DFT results

We ran rSCAN on WO3 [Pm-3m] (+1% biaxial strain in the (001) plane, other dimensions held) and found that its E_strained − E_unstrained is 5.348 meV per atom and its mean in-plane stress σ∥ (positive = tensile) is 6.731 GPa.

When tetragonal LiInO2 (ε_biax = +2% in the (001) plane, all other strains zero) is calculated with DFT (PBEsol), the E_strained − E_unstrained is 7.756 meV per atom and the mean in-plane stress σ∥ (positive = tensile) is 5.837 GPa.

We ran MACE-MPA-0 (machine-learned potential) on orthorhombic BaI2 [Pnma] (ε_biax = +4.5% in the (001) plane, all other strains zero) and found that its E_strained − E_unstrained is 16.94 meV per atom and its mean in-plane stress σ∥ (positive = tensile) is 1.226 GPa.

When rutile GeO2 [P42/mnm] (biaxial ε∥ = +1%, (001) plane) is calculated with DFT (PBE), the E_strained − E_unstrained is 1.758 meV per atom and the mean in-plane stress σ∥ (positive = tensile) is 3.084 GPa.

We ran PET-OMat-S+D3(BJ) (machine-learned potential) on MgZnO2 [P-4m2] (-1.6% biaxial strain in the (100) plane) and found that its E_strained − E_unstrained is 4.049 meV per atom and its mean in-plane stress σ∥ (positive = tensile) is -3.370 GPa.

When NaSbF6 [Fm-3m] (+1.5% strain applied along the [111] axis) is calculated with TPSS, the E_strained − E_unstrained is 0.013 meV per atom and the uniaxial stress σ (positive in tension) is 0.194 GPa.

When zinc-blende CdTe [F-43m] (+2.4% strain applied along the [110] axis) is calculated with PBE+D4, the E_strained − E_unstrained is 2.002 meV per atom and the uniaxial stress σ (positive in tension) is 0.821 GPa.

When Mg2Si [Fm-3m] (-2.25% biaxial strain in the (001) plane) is calculated with DFT-LDA, the E_strained − E_unstrained is 10.04 meV per atom and the mean in-plane stress σ∥ (positive = tensile) is -3.398 GPa.

We ran PET-OMAD-S (machine-learned potential) on tetragonal CaC2 (+1% strain applied along the [110] axis) and found that its E_strained − E_unstrained is 0.504 meV per atom and its uniaxial stress σ (positive in tension) is 1.004 GPa.

We ran PET-OMAD-S (machine-learned potential) on rock-salt BaS [Fm-3m] (biaxial ε∥ = +1%, (001) plane) and found that its E_strained − E_unstrained is 2.167 meV per atom and its mean in-plane stress σ∥ (positive = tensile) is 1.052 GPa.

We ran r2SCAN+D3(BJ) on RbN3 [P4/mmm] (+3% biaxial strain in the (100) plane, other dimensions held) and found that its E_strained − E_unstrained is 5.807 meV per atom and its mean in-plane stress σ∥ (positive = tensile) is 1.820 GPa.

When GaAlN2 [P3m1] (-0.5% biaxial strain in the (0001) plane) is calculated with DFT (PBE) (remark: doubtful: it includes the strain energy of another functional's geometry), the E_strained − E_unstrained is 3.647 meV per atom.

We ran PET-OMat-S (machine-learned potential) on WTi3O8 [P2/m] (+0.75% shear strain between [010] and [001]) and found that its E_strained − E_unstrained is -0.488 meV per atom and its σ_shear is -0.078 GPa.

When Nb [Im-3m] (-3% uniaxial strain along [110], other dimensions held) is calculated with PET-OMAD-S (machine-learned potential), the E_strained − E_unstrained is 9.203 meV per atom and the uniaxial stress σ (positive in tension) is -5.735 GPa.

When ScInN2 [R-3m] (-3% uniaxial strain along [0001]) is calculated with DFT (PBEsol), the E_strained − E_unstrained is 10.60 meV per atom and the uniaxial stress σ (positive in tension) is -9.428 GPa.

When SrHgO2 [R-3m] (biaxial ε∥ = +1.5%, (0001) plane) is calculated with DFT-LDA, the E_strained − E_unstrained is 2.765 meV per atom and the mean in-plane stress σ∥ (positive = tensile) is 1.539 GPa.